Computed values

HSE06 gives HfTaNb2Ge2 (No. 107) a conventional cell volume of 210.9 Å³ and a number of atoms in the cell of 12.
r2SCAN predicts that PbTiO3 (P21/m) has a conventional cell volume of 153.2 Å³ and a number of atoms in the cell of 10.
r2SCAN+U gives epsilon-FeO(OH) a conventional cell volume of 66.64 Å³ and a number of atoms in the cell of 8.
r2SCAN+D3(BJ) predicts that HfPtTe4 (No. 10) has a conventional cell volume of 173.9 Å³, a number of atoms in the cell of 6 and a volume per atom of 28.99 Å³.
PET-MAD-S 1.6 (machine-learned potential) gives ZnSnPAs (No. 24) a conventional cell volume of 383.1 Å³, a number of atoms in the cell of 16 and a volume per atom of 23.95 Å³.
PET-MAD-S 1.6 (machine-learned potential) predicts that Ga4Al4P7Sb (No. 6) has a conventional cell volume of 341.4 Å³, a number of formula units Z of 1 and a volume per atom of 21.34 Å³.
r2SCAN predicts that Mo24Se31 (No. 146) has a conventional cell volume (hexagonal axes, 165 atoms) of 3724 Å³.
r2SCAN+rVV10 predicts that LiCuAl2Te4 (No. 82) has a conventional cell volume (Z = 2) of 449.9 Å³.